DFT results

Calculations on ZrCaN2 (space group R-3m) (temperature: 300, mass of: Ca, mass: 87.6) with Boltzmann equation in r2SCAN, with Ca's mass set to 87.6 yield a share of κ_lat due to interband phonon tunnelling at 300 K (r2SCAN, Boltzmann equation, mass substitution on one element) of 1.90 %, a four-phonon contribution to the total scattering rate of heat-carrying phonons at 300 K with one element's mass modified (BTE, r2SCAN) of 10.1 %, a mean free path Λ50 at which the normalized cumulative κ_lat reaches 0.5 (r²SCAN BTE, one element's mass modified, T = 300 K) of 24.6 nm, a lattice thermal conductivity along the a axis at 300 K from the Boltzmann transport equation in r2SCAN with the atomic mass of one element changed of 14.22 W m⁻¹ K⁻¹, a κL along b at 300 K (r2SCAN, phonon BTE, modified mass for one element) of 14.22 W m⁻¹ K⁻¹ and a κph ∥ c (300 K, phonon BTE, DFT-r2SCAN, modified mass for one element) of 11.57 W m⁻¹ K⁻¹.

With Boltzmann equation in r2SCAN, with Hf's mass set to 134.9, we obtain for Ca2HfO4 (space group Pbam) (temperature: 300, mass of: Hf, mass: 134.9) a share of κ_lat due to interband phonon tunnelling at 300 K (r2SCAN, Boltzmann equation, mass substitution on one element) of 4.24 %, a four-phonon contribution to the total scattering rate of heat-carrying phonons at 300 K with one element's mass modified (BTE, r2SCAN) of 5.6 %, a mean free path Λ50 at which the normalized cumulative κ_lat reaches 0.5 (r²SCAN BTE, one element's mass modified, T = 300 K) of 25.5 nm, a lattice thermal conductivity along the a axis at 300 K from the Boltzmann transport equation in r2SCAN with the atomic mass of one element changed of 6.92 W m⁻¹ K⁻¹, a κL along b at 300 K (r2SCAN, phonon BTE, modified mass for one element) of 6.50 W m⁻¹ K⁻¹ and a κph ∥ c (300 K, phonon BTE, DFT-r2SCAN, modified mass for one element) of 14.71 W m⁻¹ K⁻¹.

With Boltzmann equation in r2SCAN, with Be's mass set to 65.4, we obtain for PaBeCSb (space group P4/nmm) (temperature: 300, mass of: Be, mass: 65.4) a share of κ_lat due to interband phonon tunnelling at 300 K (r2SCAN, Boltzmann equation, mass substitution on one element) of 1.36 %, a four-phonon contribution to the total scattering rate of heat-carrying phonons at 300 K with one element's mass modified (BTE, r2SCAN) of 16.0 %, a mean free path Λ50 at which the normalized cumulative κ_lat reaches 0.5 (r²SCAN BTE, one element's mass modified, T = 300 K) of 13.9 nm, a lattice thermal conductivity along the a axis at 300 K from the Boltzmann transport equation in r2SCAN with the atomic mass of one element changed of 8.92 W m⁻¹ K⁻¹, a κL along b at 300 K (r2SCAN, phonon BTE, modified mass for one element) of 8.92 W m⁻¹ K⁻¹ and a κph ∥ c (300 K, phonon BTE, DFT-r2SCAN, modified mass for one element) of 1.24 W m⁻¹ K⁻¹.

With Boltzmann equation in r2SCAN, with Zn's mass set to 112.4, we obtain for ZnCd3Se4 (space group P-43m) (temperature: 300, mass of: Zn, mass: 112.4) a share of κ_lat due to interband phonon tunnelling at 300 K (r2SCAN, Boltzmann equation, mass substitution on one element) of 2.43 %, a four-phonon contribution to the total scattering rate of heat-carrying phonons at 300 K with one element's mass modified (BTE, r2SCAN) of 30.9 %, a mean free path Λ50 at which the normalized cumulative κ_lat reaches 0.5 (r²SCAN BTE, one element's mass modified, T = 300 K) of 169.2 nm, a lattice thermal conductivity along the a axis at 300 K from the Boltzmann transport equation in r2SCAN with the atomic mass of one element changed of 6.86 W m⁻¹ K⁻¹, a κL along b at 300 K (r2SCAN, phonon BTE, modified mass for one element) of 6.86 W m⁻¹ K⁻¹ and a κph ∥ c (300 K, phonon BTE, DFT-r2SCAN, modified mass for one element) of 6.86 W m⁻¹ K⁻¹.